DFT results

Compound & Symmetry & Method & Remark & E$_{f}$ [eV/atom] \\
\hline
Gd$_{2}$Pd$_{6}$In & P$\bar{3}$m1 & SevenNet-0 (machine-learned potential) & - & -0.7 \\
Au$_{6}$ZnGe & I4/mmm & r²SCAN & - & 0.0 \\
Na2SnGeI3Br3 & R3 & r2SCAN+rVV10 & - & -0.9 \\
Ti6AgBi & Amm2 & r²SCAN & - & -0.1 \\
C$_{2}$H$_{10}$N$_{2}$S$_{5}$ & P2$_{1}$2$_{1}$2 & LAK & doubtful: it includes the strain energy of another functional's geometry & -0.2 \\
Y$_{7}$Co$_{6}$Al$_{7}$ & P4/mbm & r²SCAN & - & -0.4 \\
VMoTeSe3 & P3m1 & r2SCAN+rVV10 & - & -0.7 \\
IrSn$_{2}$ & Cmce & r²SCAN & - & -0.3 \\
Ca$_{2}$SnGeP$_{4}$ & I$\bar{4}$ & PBEsol & - & -0.5 \\
Hf$_{3}$Cu$_{2}$Al$_{7}$ & R$\bar{3}$m & r²SCAN & - & -0.4 \\
HfZr$_{3}$C$_{2}$ & Amm2 & r²SCAN & - & -0.7 \\
W$_{17}$O$_{47}$ & P2/m & r²SCAN & - & -2.3 \\